Computed values

When bismuth triselenide (P3̄m1) is calculated with HSE06+D3(BJ), the unit cell volume (5 atoms) is 139.2 Å³ and the volume per atom is 27.83 Å³.

When HfZrVN₃ (P3m1) is calculated with DFT (PBE) (remark: doubtful), the unit cell volume is 130.9 Å³ and the number of formula units Z is 2.

When In₃GaTe₄ (I4̄2m) is calculated with PET-OMat-S (machine-learned potential), the unit cell volume is 521.1 Å³ and the number of formula units Z is 2.

When Fe₂BiSbO₈ (Immm) is calculated with DFT (PBEsol), the unit cell volume (24 atoms) is 267.5 Å³ and the volume per atom is 11.15 Å³.

When Al₂InGaO₆ (P6̄m2) is calculated with DFT (PBEsol), the unit cell volume is 110.3 Å³, the number of formula units Z is 1 and the volume per atom is 11.03 Å³.

When Mn2Zn3Al3 (Pmmm) is calculated with DFT (PBEsol), the unit cell volume is 107.2 Å³ and the number of formula units Z is 1.

We ran GFN1-xTB (tight binding) on ordered In₀.₂₅Ga₀.₇₅N (P4̄m2) and found that its unit cell volume is 110.8 Å³ and its number of atoms in the cell is 8.

When Al2PAs (Pm) is calculated with DFT (PBE), the unit cell volume is 265.8 Å³ and the number of formula units Z is 3.

We ran r2SCAN+rVV10 on silver orthothiophosphate (C2) and found that its unit cell volume is 332.8 Å³, its number of atoms in the cell is 16 and its volume per atom is 20.80 Å³.

We ran r2SCAN meta-GGA on Ti₃FeTe₆ (R3̄) and found that its unit cell volume (hexagonal axes, Z = 3) is 709.3 Å³.

We ran SevenNet-l3i5 (machine-learned potential) on ScInAl₂O₆ (P3̄m1) and found that its unit cell volume (10 atoms) is 109.1 Å³.

We ran DFT (PBEsol) on LiSrP (P6̄m2) and found that its unit cell volume is 65.39 Å³ and its number of atoms in the cell is 3.